Computed values

We ran r²SCAN on Zr2NbIr [P4/mmm, no. 123] (remark: metallic, and in good metals electrons carry most of the heat) and found that its B/G ratio is 4.67, its P-wave velocity VP is 4.47 km/s, its sound velocity vT (shear mode) is 1.82 km/s, its average elastic wave velocity vm is 2.07 km/s, its characteristic Debye temperature Θ is 232 K and its minimum lattice thermal conductivity κ_min is 0.64 W m⁻¹ K⁻¹.